Formula & Space group & Method & Result \\
\hline
monoclinic TiAs$_{2}$ & C2/m & r²SCAN & interband ε2 (0.5 eV) 67; interband ε2 (0.75 eV) 47; interband ε2 (1 eV) 30; interband ε2 (1.25 eV) 27; interband ε2 (1.5 eV) 26; interband ε2 (2 eV) 19 \\
orthorhombic ScIrAl$_{2}$ & Cmcm & r²SCAN & interband ε2 (3 eV) 13; interband ε2 (5 eV) 7.8 \\